compound & symmetry & functional & remark & result \\
\hline
PtSrO₃ & P6₃22 & r²SCAN+D3(BJ) & - & V/N 15.2 Å³/atom \\
amorphous WZr (atomic ratio W:Zr = 71:29) & - & DFT-r2SCAN & a learned potential made the glass; some cells are partly ordered; this method failed its lab check & κe + κL at 600 K 10.8 W m⁻¹ K⁻¹ \\